compound  space group  theory  result
tetragonal Mo2CrGe  P4_2/mmc, #131  r2SCAN  energy above the hull (EAH) 48 meV atom⁻¹; crystal binding energy relative to isolated atoms 4.72 eV atom⁻¹; electronic DOS g(EF) 0.52 per eV per atom; band value of the electronic specific heat coefficient 4.88 mJ/(mol K²); density 9.05 g/cm3
tetragonal NbRh3Zn2  P4/mmm, #123  r2SCAN  energy above the hull (EAH) 89 meV atom⁻¹; crystal binding energy relative to isolated atoms 4.79 eV atom⁻¹; electronic DOS g(EF) 0.45 per eV per atom; band value of the electronic specific heat coefficient 6.36 mJ/(mol K²); density 10.28 g/cm3
tetragonal CaYRh4Ge4  P4/mmm, #123  r2SCAN  energy above the hull (EAH) 3 meV atom⁻¹; crystal binding energy relative to isolated atoms 5.26 eV atom⁻¹; electronic DOS g(EF) 0.40 per eV per atom; band value of the electronic specific heat coefficient 9.5 mJ/(mol K²); density 7.83 g/cm3
orthorhombic Ca6InSi2  Immm, #71  r2SCAN  energy above the hull (EAH) 51 meV atom⁻¹; crystal binding energy relative to isolated atoms 3.16 eV atom⁻¹; electronic DOS g(EF) 0.48 per eV per atom; band value of the electronic specific heat coefficient 10.17 mJ/(mol K²); density 2.55 g/cm3
hexagonal SmCo3Ga2  P6/mmm, #191  r2SCAN  energy above the hull (EAH) 113 meV atom⁻¹; electronic DOS g(EF) 0.60 per eV per atom; band value of the electronic specific heat coefficient 8.52 mJ/(mol K²); density 8.56 g/cm3; net magnetic moment excluding 4f moments 0.00 μB per formula unit
cubic CaLaPt4  F-43m, #216  r2SCAN  energy above the hull (EAH) 0.0 meV atom⁻¹; crystal binding energy relative to isolated atoms 5.90 eV atom⁻¹; electronic DOS g(EF) 0.78 per eV per atom; band value of the electronic specific heat coefficient 11.04 mJ/(mol K²); density 13.73 g/cm3; spin-orbit-corrected formation energy per atom -1.085 eV atom⁻¹
orthorhombic CaYRhGa  Amm2, #38  r2SCAN  energy above the hull (EAH) 81 meV atom⁻¹; crystal binding energy relative to isolated atoms 4.27 eV atom⁻¹; electronic DOS g(EF) 0.65 per eV per atom; band value of the electronic specific heat coefficient 6.16 mJ/(mol K²); density 5.38 g/cm3
cubic Mg2AgAu  Fm-3m, #225  r2SCAN  energy above the hull (EAH) 0.0 meV atom⁻¹; crystal binding energy relative to isolated atoms 2.86 eV atom⁻¹; electronic DOS g(EF) 0.26 per eV per atom; band value of the electronic specific heat coefficient 2.44 mJ/(mol K²); density 8.31 g/cm3; spin-orbit-corrected formation energy per atom -0.441 eV atom⁻¹
hexagonal Zr7Co3  P6_3mc, #186  r2SCAN  energy above the hull (EAH) 29 meV atom⁻¹; crystal binding energy relative to isolated atoms 5.56 eV atom⁻¹; electronic DOS g(EF) 0.87 per eV per atom; band value of the electronic specific heat coefficient 20.5 mJ/(mol K²); density 7.05 g/cm3
monoclinic YPt3Ga6  P2_1/m, #11  r2SCAN  energy above the hull (EAH) 61 meV atom⁻¹; crystal binding energy relative to isolated atoms 4.56 eV atom⁻¹; electronic DOS g(EF) 0.31 per eV per atom; band value of the electronic specific heat coefficient 7.4 mJ/(mol K²); density 10.38 g/cm3; spin-orbit-corrected formation energy per atom -0.725 eV atom⁻¹
Sr2ScPt4Al3  P-4m2  r2SCAN  energy above the hull (EAH) 33 meV atom⁻¹; crystal binding energy relative to isolated atoms 5.17 eV atom⁻¹; electronic DOS g(EF) 0.49 per eV per atom; band value of the electronic specific heat coefficient 11.6 mJ/(mol K²); density 8.75 g/cm3; spin-orbit-corrected formation energy per atom -1.040 eV atom⁻¹
orthorhombic YTi2  Cmcm, #63  r2SCAN  energy above the hull (EAH) 144 meV atom⁻¹; crystal binding energy relative to isolated atoms 4.35 eV atom⁻¹; electronic DOS g(EF) 0.74 per eV per atom; band value of the electronic specific heat coefficient 5.22 mJ/(mol K²); density 4.53 g/cm3
tetragonal La2MnRh4Sb3  P-4m2, #115  r2SCAN  energy above the hull (EAH) 0.0 meV atom⁻¹; crystal binding energy relative to isolated atoms 4.95 eV atom⁻¹; electronic DOS g(EF) 0.49 per eV per atom; band value of the electronic specific heat coefficient 11.5 mJ/(mol K²); density 8.76 g/cm3
Y4CON2  I4/mmm  r2SCAN  energy above the hull (EAH) 0.0 meV atom⁻¹; crystal binding energy relative to isolated atoms 6.52 eV atom⁻¹; electronic DOS g(EF) 0.02 per eV per atom; band value of the electronic specific heat coefficient 0.40 mJ/(mol K²); density 5.72 g/cm3
tetragonal La2TaIr3Si4  P-4m2, #115  r2SCAN  energy above the hull (EAH) 106 meV atom⁻¹; crystal binding energy relative to isolated atoms 6.51 eV atom⁻¹; electronic DOS g(EF) 0.64 per eV per atom; band value of the electronic specific heat coefficient 15.1 mJ/(mol K²); density 10.42 g/cm3; spin-orbit-corrected formation energy per atom -0.930 eV atom⁻¹
trigonal CaAg8Bi3  P3m1, #156  r2SCAN  energy above the hull (EAH) 98 meV atom⁻¹; crystal binding energy relative to isolated atoms 2.72 eV atom⁻¹; electronic DOS g(EF) 0.29 per eV per atom; band value of the electronic specific heat coefficient 8.2 mJ/(mol K²); density 9.77 g/cm3; spin-orbit-corrected formation energy per atom -0.046 eV atom⁻¹